First-principles data

compound  space group  functional  imaginary part of the interband dielectric function at 0.5 eV  imaginary part of the interband dielectric function at 0.75 eV  imaginary part of the interband dielectric function at 1 eV  imaginary part of the interband dielectric function at 1.25 eV  imaginary part of the interband dielectric function at 1.5 eV  imaginary part of the interband dielectric function at 2 eV
AcCu2GeSi  I4mm  r²SCAN  15  17  15  20  17  15